Computed values

[r²SCAN] cubic NiH (Fm-3m): unit cell volume (8 atoms) = 49.84 Å³
[BLYP] trigonal Al4Ga2AsSb5 (P3m1): unit cell volume (12 atoms) = 367.8 Å³, volume per atom = 30.65 Å³
[GGA-PBE] hexagonal AgCaP (P-62m): unit cell volume = 181.3 Å³, number of atoms in the cell = 9
[r²SCAN] cubic perovskite CaRbF3: unit cell volume (5 atoms) = 88.10 Å³
[r²SCAN] triclinic MgRbAsBr3Cl3 (P1): unit cell volume (Z = 1) = 290.5 Å³, volume per atom = 32.28 Å³
[PET-OMAD-S (machine-learned potential)] tetragonal GaIn2Y3N6 (P4mm): unit cell volume (12 atoms) = 157.3 Å³, volume per atom = 13.11 Å³
[GGA-PBE] tetragonal Fe2MgGe2 (I4/mmm): unit cell volume = 155.5 Å³, number of formula units Z = 2
[vdW-DF3-opt1] tetragonal AlCd2AgS4 (I-42m): unit cell volume = 365.9 Å³, number of atoms in the cell = 16
[r²SCAN] cubic SnN2 (Pa-3): unit cell volume (12 atoms) = 131.6 Å³
[rev-vdW-DF2] La2MgTiO6 (P21/c): unit cell volume = 244.8 Å³, number of atoms in the cell = 20
[GGA-PBEsol] PuCo2 (Fd-3m) (remark: doubtful): unit cell volume (24 atoms) = 331.4 Å³
[r2SCAN+rVV10] monoclinic PbAgICl2 (P21/m): unit cell volume (10 atoms) = 291.0 Å³
[PET-OMAD-S (machine-learned potential)] monoclinic Zn5SeTe4 (C2/m): unit cell volume = 437.4 Å³, number of formula units Z = 2
[PBE+D3(BJ)] monoclinic Ca3BaO4 (C2/m): unit cell volume (16 atoms) = 255.0 Å³
[GGA-PBEsol] tetragonal HfSiSe (P4/nmm): unit cell volume (6 atoms) = 106.2 Å³
[r²SCAN] orthorhombic CrBaO4 (Pnma): unit cell volume = 369.6 Å³, number of atoms in the cell = 24